Compound, Symmetry, Method, Hydrostatic bulk modulus [GPa]
tetragonal Sr19Ca, P4/mmm, r2SCAN meta-GGA, 12.4
cubic Ba2Ir3O9, I23, r2SCAN meta-GGA, 87.2
CeRh6Si4, P-6m2, r2SCAN meta-GGA, 216
cubic NbFe4Cu, F-43m, r2SCAN meta-GGA, 116